First-principles data

crystal, symmetry, case, experiment, functional, computed bandgap energy [eV]
Pb2TiO4, "Pmn2_1, no. 31", no spin, -, r2SCANh, 3.7
Cs2SnCl2I2, "I4/mmm, no. 139", "+1.6% biaxial strain in the (100) plane, other dimensions held", unstrained Cs2SnCl2I2 (I4/mmm): band gap 2.62 eV, r2SCAN+rVV10, 1.8
InGeTe3, "P-31m, no. 162", -, -, DFT-HSE06, 1.1
C6H8N2O3, "P-1, no. 2", -, -, DFT-HSE06, 4.0
La3In2, "Immm, no. 71", -, -, rMS-RPBEl, 0.0
KNaTeO3·3H2O, "P31c, no. 159", -, -, DFT-r2SCAN, 4.6
SrLaAlO4, "I4mm, no. 107", -, -, DSH, 5.9
MgNi2Cu, "I4/mmm, no. 139", -, -, DFT-r2SCAN, 0.0
BaZn2GaGe, "I4mm, no. 107", -, -, DFT-r2SCAN, 0.0
Y6PuO12, "R-3, no. 148", -, -, r2SCAN+U, 1.6
spinel Y2MgS4, Fd-3m, -, Y2MgS4 (monoclinic): band gap 2.38 eV, DFT-r2SCAN, 2.3
CuAlSeS, "Cc, no. 9", -, -, DFT-HSE06, 2.7
CoSn2, Fm-3m, -, -, SCAN+rVV10, 0.0
Sb2S3, "R-3m, no. 166", -, "Sb2S3 (orthorhombic): band gap 1.7 eV (0 K, approximate)", HSE06+D3, 0.6
LuPd2Ga2, "I4/mmm, no. 139", -, -, DFT-PBEsol, 0.0
FeAlO4, "P2_1/c, no. 14", -, -, DFT-HSE06, 1.1